Calculated properties

Ca2BiVO6 in Cmc21 by r2SCAN => single-crystal elastic constant C44 34.9 GPa, single-crystal elastic constant C55 33.5 GPa, single-crystal elastic constant C66 13.5 GPa
monoclinic C12H18N6O in No. 15 by r2SCAN+rVV10 => N 2p orbital occupancy per atom 3.4, mean energy of the filled nitrogen 2p states measured from the valence band edge -4.08 eV